{"compound": "SnFeZnLaO6", "space_group": "Pc", "method": "r²SCAN+U", "d ln μ/d ln V of the magnetic moment μ": 0.05, "bulk modulus under hydrostatic loading [GPa]": 137}
{"compound": "RuCoBaGe2", "space_group": "I-4m2", "method": "r2SCAN", "d ln μ/d ln V of the magnetic moment μ": 15.9, "bulk modulus under hydrostatic loading [GPa]": 58.8}
{"compound": "Nb6Co16Si7", "space_group": "Fm-3m", "method": "r2SCAN", "d ln μ/d ln V of the magnetic moment μ": 2.26, "bulk modulus under hydrostatic loading [GPa]": 228}
{"compound": "Sr3RuO6", "space_group": "R-3", "method": "r2SCAN", "d ln μ/d ln V of the magnetic moment μ": 0.06, "bulk modulus under hydrostatic loading [GPa]": 98.9}
{"compound": "In2Ti6CO", "space_group": "Fm-3m", "method": "r2SCAN", "d ln μ/d ln V of the magnetic moment μ": 3.66}
{"compound": "SnGaZr6", "space_group": "Pm-3", "method": "r2SCAN", "d ln μ/d ln V of the magnetic moment μ": -0.37, "bulk modulus under hydrostatic loading [GPa]": 105}
{"compound": "VSb3P4O16", "space_group": "Pm", "method": "r²SCAN+U", "d ln μ/d ln V of the magnetic moment μ": 0.11, "bulk modulus under hydrostatic loading [GPa]": 37.1}
{"compound": "Pd8Mn2Ti", "space_group": "C2/m", "method": "r2SCAN", "d ln μ/d ln V of the magnetic moment μ": 0.36, "bulk modulus under hydrostatic loading [GPa]": 166}
{"compound": "NbCo2Sr3O9", "space_group": "C2", "method": "r²SCAN+U", "d ln μ/d ln V of the magnetic moment μ": 0.39, "bulk modulus under hydrostatic loading [GPa]": 141}
{"compound": "tetragonal GaNiMn2", "method": "r2SCAN", "d ln μ/d ln V of the magnetic moment μ": 1.00, "bulk modulus under hydrostatic loading [GPa]": 80.3}
{"compound": "PdMgAgF6", "space_group": "C2/c", "method": "r2SCAN", "d ln μ/d ln V of the magnetic moment μ": -0.77, "bulk modulus under hydrostatic loading [GPa]": 44.4}
{"compound": "Y2Ni3AuGa4", "space_group": "P-4m2", "method": "r2SCAN", "d ln μ/d ln V of the magnetic moment μ": 1.34, "bulk modulus under hydrostatic loading [GPa]": 118}